Calculated properties

1. tetragonal MnNb2 (I4/mmm): r²SCAN unit cell volume (6 atoms) 93.50 Å³